Calculated properties

Within r²SCAN, Sc2TaWC4 (R-3m) is found to have a formation enthalpy of -0.65 eV per atom.
Within r2SCAN+rVV10, CeCl2F6 (P-1) is found to have a formation enthalpy of -2.36 eV per atom.
Within r²SCAN, Hf2NiP2 (P63/mmc) is found to have a formation enthalpy of -1.29 eV per atom.
Experiment gives HfO2 (phase not stated) a formation enthalpy of -1113.7 kJ/mol. anatase HfO2 (I41/amd) was studied in r²SCAN, where its formation enthalpy equals -3.77 eV per atom.
Within r²SCAN, LaNi2P2 (I4/mmm) is found to have a formation enthalpy of -1.05 eV per atom.
Within PET-OMAD-S (machine-learned potential), ordered NaI0.25Cl0.75 (Pm-3m) is found to have a formation enthalpy of -1.67 eV per atom.
Within r2SCAN+U, CsAgNiF6 (F222) is found to have a formation enthalpy of -1.94 eV per atom.
Within r²SCAN, Eu2H3S3Cl (Pm) is found to have a formation enthalpy of -1.31 eV per atom.
NbTe4 (P4/mcc) was studied in r²SCAN, where its formation enthalpy equals -0.36 eV per atom.
CaY2Co2 (P-6m2) was studied in r²SCAN, where its formation enthalpy equals -0.09 eV per atom.
Sr3PbS4 (I4/mmm) was studied in r²SCAN, where its formation enthalpy equals -2.02 eV per atom.
VOF (Pmn21) was studied in r²SCAN, where its formation enthalpy equals -2.97 eV per atom.
Within PBE, CsCl-type ZrRh is found to have a formation enthalpy of -0.76 eV per atom.
Mg2NiSn (F-43m) was studied in r2SCAN+rVV10, where its formation enthalpy equals -0.04 eV per atom.
YThSe2 (R-3m) was studied in r²SCAN, where its formation enthalpy equals -1.86 eV per atom.
Cs2SnBr2Cl4 (I4/mmm) was studied in r²SCAN, where its formation enthalpy equals -1.71 eV per atom.
Within r2SCAN+rVV10, Ba3Pb4Te5Se2 (I4/mmm) is found to have a formation enthalpy of -1.23 eV per atom.
Within HSE06, In2GaAsTe3 (Pmm2) is found to have a formation enthalpy of -0.39 eV per atom.
In experiments on ZnGeP2 (I-42d), the formation enthalpy is -96.7 kJ/mol. chalcopyrite-type ZnGeP2 was studied in PET-OMAD-S (machine-learned potential), where its formation enthalpy equals -0.21 eV per atom.
ScMn4Al8 (I4/mmm) was studied in r²SCAN (remark: doubtful: it includes the strain energy of another functional's geometry), where its formation enthalpy equals -0.26 eV per atom.
Ba2CeMoO6 (P4/mmm) was studied in LAK (remark: doubtful: it includes the strain energy of another functional's geometry), where its formation enthalpy equals -3.03 eV per atom.
Within r²SCAN, Hf2Nb3Ir3 (P63/mcm) is found to have a formation enthalpy of -0.44 eV per atom.
RbLiBeO2 (Pbcm) was studied in r2SCAN+rVV10, where its formation enthalpy equals -2.17 eV per atom.
MgAgGe (P4/nmm) was studied in PBEsol, where its formation enthalpy equals -0.14 eV per atom.
Within r²SCAN, MnCo2 (I4/mmm) is found to have a formation enthalpy of -0.14 eV per atom.
In the lab, SnWO4 (phase not stated) shows a formation enthalpy of -1163 kJ/mol (298 K). Within r²SCAN, alpha-SnWO4 is found to have a formation enthalpy of -2.02 eV per atom.
Within r²SCAN, RbMn3O6 (P2/m) is found to have a formation enthalpy of -2.00 eV per atom.
tetragonal LaBiOS2 was studied in r2SCAN+rVV10, where its formation enthalpy equals -1.99 eV per atom.
Within SCAN, AlBNSb (R3m) (remark: doubtful: it includes the strain energy of another functional's geometry) is found to have a formation enthalpy of -0.26 eV per atom.
Cs2PbCl6 (P-3m1) was studied in r2SCAN+rVV10, where its formation enthalpy equals -1.67 eV per atom.
Within LDA, BaTaS3 (P63/mmc) is found to have a formation enthalpy of -1.68 eV per atom.
Within r²SCAN, BiCrO3 (R3c) is found to have a formation enthalpy of -1.84 eV per atom.